DFT results

| Formula | Symmetry | Theory | Specific heat capacity at 300 K [J g⁻¹ K⁻¹] | Electronic part of the specific heat [J/(mol K)] |
|---|---|---|---|---|
| C4OZr8 | P-4m2, no. 115 | DFT-r2SCAN | 0.346 | 4 |